DFT results

Calculations on O6 Ta1 Ti1 Y1 (Cm, no. 8) with r²SCAN yield a B0 of 144 GPa.
With r2SCAN+rVV10, we obtain for F4 Ho1 Rb1 (P6/mmm, no. 191) a B0 of 49 GPa.
With r2SCAN+rVV10, we obtain for Ba4 Mo9 S22 (P-1, no. 2) a B0 of 51 GPa.
Calculations on KHgSb (P63/mmc) with PBE yield a B0 of 21 GPa.
With PBEsol, we obtain for Te1 Zn1 (F-43m, no. 216) a B0 of 51 GPa. Experimentally, it has a bulk modulus of 51 GPa (cubic ZnS type, mean cation polyhedral modulus, equals crystal's by symmetry).
With PBEsol, we obtain for TiAl2B6 (R-3m) a B0 of 214 GPa.
With PBEsol, we obtain for B1 In1 N1 Sb1 (R3m, no. 160) a B0 of 96 GPa.
With PET-OMAD-S (machine-learned potential), we obtain for Al2 S3 (R-3c, no. 167) a B0 of 100 GPa.
With PBE, we obtain for Be1 S4 Zn3 (P-43m, no. 215) a B0 of 75 GPa.
Calculations on Mg3AsSb (Pmm2) with PET-MAD-S 1.6 (machine-learned potential) yield a B0 of 42 GPa.
Calculations on C1 Mo1 N2 Ta2 (Amm2, no. 38) with PET-OMat-S (machine-learned potential) yield a B0 of 304 GPa.
Calculations on Mg1 Te1 (Cmc2_1, no. 36) with PET-OMAD-S (machine-learned potential) yield a B0 of 36 GPa.
With MACE-MPA-0 (machine-learned potential), we obtain for Bi1 Li6 Sb1 (P4/mmm, no. 123) (superlattice period 1 + 1) a B0 of 30 GPa.
With r²SCAN, we obtain for Eu1 Pt5 (P6/mmm, no. 191) a B0 of 187 GPa.
Calculations on N4 Na1 Zr3 (Pm-3m, no. 221) with r²SCAN yield a B0 of 232 GPa.
With PET-OMAD-S (machine-learned potential), we obtain for argutite (GeO2) (at 4 GPa) a B0 of 246 GPa. Measurements on GeO2 (rutile, P42/mnm) at ambient pressure find a bulk modulus of 265 GPa.